First-principles data

crystal	space group	theory	result
Ba9Pd6O2	P-62m	r2SCAN meta-GGA	cell volume (Z = 1) 532.1 Å³
NiBaF6	No. 166	HSE06 hybrid DFT	cell volume V (hexagonal axes, 24 atoms) 330.1 Å³
W2V	No. 139	r2SCAN meta-GGA	cell volume 89.56 Å³; number of formula units Z 2; volume per atom 14.93 Å³
VZr11O24	No. 25	r²SCAN+U	unit cell volume 403.6 Å³; number of atoms in the cell 36
HgSO4	No. 15	r²SCANh	volume of the unit cell 326.2 Å³; number of atoms in the cell 24; volume per atom 13.59 Å³
Pd5SiAs	No. 123	DFT-LDA	cell volume V 102.4 Å³; number of formula units Z 1; volume per atom 14.62 Å³
Ge3SnS2Se2	No. 65	GGA-PBEsol	unit cell volume (16 atoms) 344.5 Å³; volume per atom 21.53 Å³
RbNa7Co2O6	C2/m	PBE+U	volume of the unit cell 520.3 Å³; number of formula units Z 2
CsCdAs3O6	R3	MACE-MPA-0 (machine-learned potential)	cell volume V (hexagonal axes, 33 atoms) 716.8 Å³
IrW	No. 129	GGA-PBEsol	unit-cell volume 59.57 Å³; number of formula units Z 2; volume per atom 14.89 Å³
LaAu2In	P63/mmc	GGA-PBEsol	unit cell volume (Z = 2) 184.4 Å³
ThCr2Si2-type Co2SrSi2	No. 139	r2SCAN meta-GGA	conventional cell volume 165.2 Å³; number of formula units Z 2; volume per atom 16.52 Å³